First-principles data

CaMgZn2Bi2N6 [P1] | r²SCAN+D3(BJ)-ATM | average electron effective mass: 0.09 m₀
KAgSe [P4/nmm, No. 129] | r²SCAN+rVV10 | average electron effective mass: 0.20 m₀